Simulation summary

crystal & space group & method & remark & net magnetic moment [μB/formula unit] \\
\hline
NaMnVF6 & P42nm & LAK & other calculations of this phase find no net moment & 7.00 \\
CaBiFeO4 & Pna21 & r2SCAN+U & - & 0.00 \\
Be3GdHg16PSe19 & P1, No. 1 & HSEsol & - & 7.00 \\
Ba2SrRuS6 & R-3 & PBEsol & not the ground state & 2.76 \\